CdTe2 (space group Pnnm), temperature: 600, bands: hse06, carriers: holes, doping: 19 by AMSET without the carriers' screening of phonons (r²SCAN's bands fitted to HSE06's, with spin-orbit coupling) -> S (AMSET, p = 10¹⁹ cm⁻³, T = 600 K) 423 μV K⁻¹